| formula | space group | system | functional | remark | result |
|---|---|---|---|---|---|
| U2Co3Si | P63/mmc | - | r²SCAN | - | absorption of a small sphere in water (400 to 700 nm) 9.4 μm²/μm³; absorption of a small sphere in water (700 to 1350 nm) 2.7 μm²/μm³ |
| orthorhombic LaTiO3 | - | - | r2SCAN+U | - | gain of a spin spiral over the lowest collinear order 0.0 meV per magnetic atom; share of a twist's cost that competing couplings take away 5 %; angle from collinear of the spiral's nearest spins that turn 0.00 °; twist of the spin spiral 0 ° per nm |
| SrAg3Mn4O12 | Im-3, #204 | - | r2SCAN+U | - | formation energy -1.50 eV per atom |
| Pd2B(110) [Pnnm]/Bi2Se3(0001) [R-3m] junction | - | - | r2SCAN+rVV10 | - | shortest distance across 2.53 Å; interface dipole -0.339 eV |
| PtCu7Zn4 | P-1, #2 | - | r²SCAN | - | volume 12.5 Å³ per atom |
| RhPtSb2 | P-3m1, #164 | - | PBEsol + spin-orbit coupling | - | plasma energy 5.9 eV; root mean square Fermi speed 0.76 ×10⁶ m/s; states of both spins at Fermi level 0.46 per eV per atom; electron phonon coupling lambda 0.66; transport electron phonon coupling 0.66; phonon energy below which half of the transport coupling lies 8.1 meV |
| SmCoIn5 | P4/mmm, #123 | - | r²SCAN | - | mean Bader basin volume (Sm) 19.7 Å³; mean Bader basin volume (Co) 15.9 Å³; mean Bader basin volume (In) 24.2 Å³ |
| Nb3Pd4Si4 | Immm, #71 | - | GGA-PBEsol | - | volume 15.0 Å³ per atom |
| SrCaMgSbAs | Cmc21 | Ni on Mg's site, in the growth that favours it most | r2SCAN+rVV10 with HSE06 band edges | - | formation energy with Fermi level at valence band top (charge +3) 2.02 eV; formation energy with Fermi level at valence band top (charge +2) 1.51 eV; formation energy with Fermi level at valence band top (charge +1) 1.25 eV; formation energy with Fermi level at valence band top (charge 0) 1.30 eV; formation energy with Fermi level at valence band top (charge -1) 2.11 eV; formation energy with Fermi level at valence band top (charge -2) 3.74 eV |
| FeRh4ZnGa2 | P4/mmm | - | r²SCAN | - | field gradient Vzz (Fe) 1.15 ×10²¹ V/m²; field gradient's asymmetry (Fe) 0.00; field gradient Vzz (Rh) 1.46 ×10²¹ V/m²; field gradient's asymmetry (Rh) 0.26; field gradient Vzz (Zn) -0.10 ×10²¹ V/m²; field gradient's asymmetry (Zn) 0.00 |
| C13H10N4 | Cc, #9 | - | r2SCAN+rVV10 | - | electrons per atom (filled shells, C 2p) 2.7; band centre from the valence band top (filled shells, C 2p) -5.41 eV; electrons per atom (filled shells, H 1s) 0.7; band centre from the valence band top (filled shells, H 1s) -6.07 eV; electrons per atom (filled shells, N 2p) 3.2; band centre from the valence band top (filled shells, N 2p) -4.54 eV |
| TiV2Fe3 | P4/mmm, #123 | - | r²SCAN | - | unscreened plasma energy of free electrons 4.87 eV; least unscreened plasma energy over polarisations 4.71 eV; lowest plasmon 15.78 eV; sunlight absorbed by an opaque piece 42 %; daylight through a 10 nm film 25 %; width of hyperbolic range 0.00 eV |
| Ti3Sn | Pmmn, #59 | - | vdW-DF2 | - | density of states within about 0.2 eV of the Fermi level 1.159 states/eV per atom |
| La2BiO5 | P21/c, #14 | - | r²SCAN | - | states at the Fermi level 0.057 per eV per atom |
| Co5Ir3 | C2/c | - | r²SCAN | - | plasma frequency 3.38 eV; rms Fermi velocity 2.46 ×10⁵ m/s; resistivity times mean free path 11.5 ×10⁻¹⁶ Ω m²; lowest plasma frequency 2.97 eV; highest plasma frequency 3.95 eV; resistivity times mean free path along best axis 8.40 ×10⁻¹⁶ Ω m² |
| IrNiAg2Al6 | Amm2, #38 | - | GGA-PBEsol | - | volume 14.6 Å³ per atom |
| ZnPtO3 | R-3 | electrons | r2SCAN + spin-orbit coupling | - | Seebeck coefficient at 600 K (doping 1e+18 per cm³) -748 μV/K; Seebeck coefficient at 600 K (doping 1e+19 per cm³) -550 μV/K; Seebeck coefficient at 600 K (doping 1e+20 per cm³) -352 μV/K; Seebeck coefficient at 600 K (doping 1e+21 per cm³) -160 μV/K |
| AcNpN3 | R-3c, #167 | - | r²SCAN | - | electron mass (in the ab plane) 0.86 m_e; electron mass (along c) 0.96 m_e |
| Ca3Zn3Te2O12 | Ia-3d, #230 | lithium substituting for calcium | HSE06 | further charges may be stable | transition level above valence band (0/-1) 0.81 eV; transition level below conduction band (0/-1) 3.42 eV |
| GdC6N9 | Cmcm | - | r²SCAN | - | energy above hull 288 meV/atom; cohesive energy 5.83 eV/atom; density 2.59 g/cm³ |
| Ag2PbMgF6 | P21/c, #14 | - | r²SCAN | - | formation energy -2.35 eV per atom |
| HfAuZn | P-6m2 | - | r²SCAN | - | nearest neighbours (Au–Zn) 2.58 Å; nearest neighbours (Hf–Au) 2.99 Å |
| Ba2HfVO6 | I4/mmm, #139 | - | r2SCAN+U shifted to the HSE06 gap | - | calculated onset above band gap 1.37 eV; onset of direct absorption at 10 per μm 4.25 eV; direct absorption at 589 nm 0.00 per μm; efficiency of an ideal solar cell 0.5 μm thick by direct absorption 1.4 % |
| SrMgSb2 | Pnma, #62 | - | r2SCAN+rVV10 | - | bulk modulus 38 GPa |
| non-modulated tetragonal Ni2FeGa | - | - | r²SCAN | - | density 8.65 g/cm³ |
| monoclinic Ga2O3 | - | tin-hydrogen pair (Sn_Ga–H_i) | HSE06 | - | net spin moment (charge +2) 0 μB; net spin moment (charge 0) 0 μB |
| AcRhSiN | P4/nmm, #129 | - | r²SCAN | - | permittivity at 633 nm (ε1) 4.1; permittivity at 633 nm (ε2) 4.2 |
| RbFe(SeO4)2 | P321, #150 | - | r2SCAN+U | - | other spins edge below the valence band top 0.03 eV; other spins edge above the conduction band bottom 1.69 eV |
| Ru2NiB2 | P4/mbm | Cu substituting for Ru, 1 in 16 | AM05 | doubtful: it includes the strain energy of another functional's geometry | substitution energy 0.86 eV |
| LuBiO2 | R-3m | (01-18) surface | r²SCAN | - | surface energy 0.83 J/m² |
| SrCdIn2Sn | I4mm, #107 | - | GGA-PBEsol | - | formation energy -0.33 eV per atom |
| RhBiSe | P213 | at 3 GPa | mBJ | - | hole mass (harmonic mean over directions) 0.332 m_e |